Computed values

Q: What does r2SCAN give for Lu on Hf's site next to interstitial F in monoclinic HfO2 (P21/c) (remark: the host may rearrange around Lu_Hf–F_i(-1); Lu_Hf–F_i can rearrange into a lower defect; the host may rearrange around F_i(0); F_i can rearrange into a lower defect)?
A: The binding energy Eb ((Lu(Hf)-F(i))[-1] formed from Lu(Hf)[-1] + F(i)[0], positive = bound) is 0.46 eV.

Task: estimate the HSE06 result for the Cl(C)-N(C) complex in 4H-silicon carbide.
Answer: binding energy Eb ((Cl(C)-N(C))[+3] formed from Cl(C)[+2] + N(C)[+1], positive = bound) -0.70 eV, binding energy Eb ((Cl(C)-N(C))[+2] formed from Cl(C)[+1] + N(C)[+1], positive = bound) 0.11 eV, binding energy Eb ((Cl(C)-N(C))[+1] formed from Cl(C)[0] + N(C)[+1], positive = bound) 0.31 eV, binding energy Eb ((Cl(C)-N(C))[0] formed from Cl(C)[-1] + N(C)[+1], positive = bound) 0.56 eV and binding energy Eb ((Cl(C)-N(C))[-1] formed from Cl(C)[-1] + N(C)[+1] + e⁻, positive = bound) 0.64 eV